Calculated properties

formula & space group & system & functional & remark & result \\
\hline
interface between crystalline Cu₃Ru and amorphous alumina, with 4.5 O/nm² at the interface & - & - & r²SCAN & a learned potential made the glass & work function of the parted electrode 5.903 eV; unrelaxed work of separation 2.305 J/m² \\
orthorhombic LiInS₂ & - & - & r²SCAN & - & Frohlich coupling (hole) 1.8; Frohlich coupling (electron) 0.92 \\
HfZr₂Ti₂O₁₀ & R3m & under an applied pressure of 10 GPa & vdW-DF-C09 & - & calculated smallest direct gap 1.911 eV \\
Zr2Si & I4/mcm & +1.6% biaxial strain in the (001) plane & HSE & - & lowest optical phonon at the zone centre (negative if imaginary) 147.5 cm⁻¹ \\
Ag₂CoAlF₇ & P1̄ & - & r²SCAN+U & - & net moment 0.00 μB per atom \\
Ti₃ZrC₄ & P6̄m2 & - & rVV10 & - & volume 11.1 Å³ per atom \\
Li3Tb2TmSe6 & C2/m & - & r²SCAN shifted to the HSE06 gap & 4f levels left out & calculated onset above band gap 1.16 eV; onset of direct absorption at 10 per μm 3.57 eV; direct absorption at 589 nm 0.00 per μm; efficiency of an ideal solar cell 0.5 μm thick by direct absorption 0.9 % \\
Ag₂InGa & R3m & - & r²SCAN & - & mean Bader charge (Ag) -0.17 e; mean Bader charge (In) 0.16 e; mean Bader charge (Ga) 0.19 e \\